Task: estimate the r²SCAN result for the Y-Cu-Ga compound Y2CuGa [P4/mmm].
Answer: avg. Bader vol. (Y) 16.9 Å^3, avg. Bader vol. (Cu) 25.0 Å^3 and avg. Bader vol. (Ga) 28.7 Å^3

Task: estimate the r²SCAN result for the Rh-Mn-Al compound Rh2MnAl [P4/mmm].
Answer: zz component of the Rh electric-field-gradient tensor in its principal axis system 0.63 ×10²¹ V/m², EFG asymmetry parameter η at the Rh site 0.26, zz component of the Mn electric-field-gradient tensor in its principal axis system 0.56 ×10²¹ V/m², EFG asymmetry parameter η at the Mn site 0.34, unsigned quadrupole coupling constant (QCC) of Mn 4.47 MHz and frequency of the uppermost Mn NQR line 1.31 MHz

Q: What does r2SCAN+rVV10 give for C14H14ClN3O [P-1]?
A: The avg. Bader vol. (C) is 9.2 Å^3, the avg. Bader vol. (H) is 5.8 Å^3, the avg. Bader vol. (O) is 16.7 Å^3, the avg. Bader vol. (N) is 17.4 Å^3 and the avg. Bader vol. (Cl) is 30.1 Å^3.

Q: What does HSE06+D3 give for sulfur (S) [P3221]?
A: The average electron effective mass is 0.98 m_e.

Q: What does r²SCAN give for CaZnAl2 [Cmcm]?
A: The hyperbolic spectral bandwidth Δ(ħω) is 0.00 eV and the average interband dielectric loss factor ε″ over the 800–2500 nm band is 34.

Q: What does r2SCAN+rVV10 give for hafnium silicon selenide (HfSiSe) [P4/nmm]?
A: The mass density is 8.79 g/cm3, the energy above the lowest-energy combination of other phases is -63 meV/atom, the cohesive energy is 5.87 eV/atom and the density of states at the Fermi level is 0.10 per eV per atom.
In the lab, HfSiSe (P4/nmm) shows a density of 8.65 g/cm³ (tetragonal, X-ray density).

Q: What does r²SCAN give for YCuSi (yttrium copper silicide) [I41md]?
A: The real permittivity ε′ at 633 nm is -5.3 and the imaginary permittivity ε″ at 633 nm is 7.5.

Task: estimate the r²SCAN result for the Ba-Pt-Au compound Ba7PtAu3 [Cm].
Answer: minimum barium–platinum bond distance d_min 2.97 Å and minimum barium–gold bond distance d_min 3.23 Å

Task: estimate the rVV10 result for Sb4Se4BrCl3 [P3m1] (-1.2% uniaxial strain along [1-100]).
Answer: lowest Γ-point phonon frequency excluding acoustic modes (imaginary reported as negative) 53.26 cm-1

Q: What does DD-r2SCANH with spin-orbit coupling give for SrBi2O6 (strontium bismuth oxide) [P-31m]?
A: The calculated bandgap is 3.76 eV.
Experiment gives it an optical gap of 2.0 eV (diffuse reflectance).

Q: What does r²SCAN give for BaTiN2 [P4/nmm]?
A: The mass density is 5.538 g/cm3, the mean NN distance is 2.140 Å, the unit cell dimension a is 3.988 Å, the cell parameter along the c axis is 8.040 Å and the mean Ti-site bond distance (CN = 5) is 2.039 Å.

Task: estimate the GGA-PBEsol result for HfSn3S8 (hafnium tin sulfide) [P2].
Answer: transverse sound velocity vt of the polycrystalline aggregate 2.311 km s⁻¹ and θD^el 276.1 K

Q: What does PET-MAD-S 1.6 (machine-learned potential) give for LiYPo2 [R-3m]?
A: The enthalpy of formation is -1.23 eV/atom.

Task: estimate the r²SCAN result for tetragonal diiron boride.
Answer: intraband plasma frequency 4.38 eV, square root of the mean-square Fermi velocity 3.61 ×10⁵ m/s, resistivity–mean free path product (ρλ) 11.9 ×10⁻¹⁶ Ω m², ωp,min 4.34 eV, largest principal value of ωp 4.47 eV and product of bulk resistivity and mean free path (ρ0λ) along the optimal axis 10.4 ×10⁻¹⁶ Ω m²

Q: What does RPA@r2SCAN give for BaSrIn2O6 (barium strontium indium oxide) [Fm-3m]?
A: The enthalpy of formation is -1.93 eV/atom.

Task: estimate the r2SCAN+rVV10 result for Fm-3m Na2O(111) on Cm ScAl3N4(010) [wurtzite (11-20)].
Answer: work per unit area to separate the interface into two free surfaces 0.799 J m⁻², shortest film–substrate distance 1.98 Å and interfacial dipole shift -0.889 eV